Calculated properties

| crystal | space group | method | remark | bulk-to-shear modulus ratio | longitudinal elastic wave velocity (v_l) [km s⁻¹] | transverse speed of sound [km s⁻¹] | mean sound speed [km s⁻¹] | Debye characteristic temperature [K] | lower limit of lattice thermal conductivity [W/(m K)] |
|---|---|---|---|---|---|---|---|---|---|
| Sr2MgSb2 | Cmc21 | r²SCAN+rVV10 | - | 1.64 | 3.81 | 2.21 | 2.45 | 226 | 0.44 |
| Ti3Mn2Fe | P4/mmm | r2SCAN | metallic, and in good metals electrons carry most of the heat | 1.00 | 4.98 | 3.26 | 3.58 | 446 | 1.1 |
| Fe4Pt5Ga | P4/mmm | r2SCAN | metallic, and in good metals electrons carry most of the heat | 2.61 | 4.65 | 2.34 | 2.63 | 324 | 0.89 |
| RhHf3S6 | R-3 | r2SCAN | metallic, and in good metals electrons carry most of the heat | 1.55 | 4.33 | 2.55 | 2.83 | 312 | 0.72 |
| ordered Ba0.25Ca0.75S | P4/mmm | r²SCAN+rVV10 | - | 1.57 | 5.78 | 3.39 | 3.76 | 379 | 0.80 |
| C9H9Cl2NO | P-1 | r²SCAN+rVV10 | - | 2.44 | 3.42 | 1.76 | 1.97 | 266 | 0.79 |
| KDyMo2O8 | Pbcn | r2SCAN | - | 1.94 | 3.60 | 1.99 | 2.22 | 265 | 0.68 |
| Sr4Sn4O11 | Pm | r2SCAN | - | 1.82 | 6.02 | 3.39 | 3.77 | 466 | 1.2 |
| Zn6GaAl12 | R-3 | r2SCAN | metallic, and in good metals electrons carry most of the heat | 2.73 | 5.48 | 2.72 | 3.05 | 363 | 0.97 |
| Ca3TeSe2 | Immm | r²SCAN+rVV10 | - | 1.48 | 4.80 | 2.86 | 3.17 | 311 | 0.64 |
| Cu4SnP10 | R3m | r2SCAN | - | 1.12 | 5.89 | 3.75 | 4.13 | 468 | 1.1 |
| C14H7NaO8 | P-1 | r²SCAN+rVV10 | - | 2.16 | 4.40 | 2.35 | 2.63 | 370 | 1.1 |
| SrSc4Cu5 | P4/mmm | r2SCAN | metallic, and in good metals electrons carry most of the heat | 2.17 | 4.86 | 2.59 | 2.90 | 327 | 0.80 |
| Zr2MnNi9 | P4/mmm | r2SCAN | metallic, and in good metals electrons carry most of the heat | 2.08 | 5.91 | 3.20 | 3.57 | 460 | 1.3 |
| Ti4AgZn5 | P4/mmm | r2SCAN | metallic, and in good metals electrons carry most of the heat | 1.85 | 5.39 | 3.02 | 3.36 | 402 | 1.0 |
| Mg3In5 | I4/mmm | r2SCAN | metallic, and in good metals electrons carry most of the heat | 2.91 | 3.42 | 1.66 | 1.87 | 194 | 0.46 |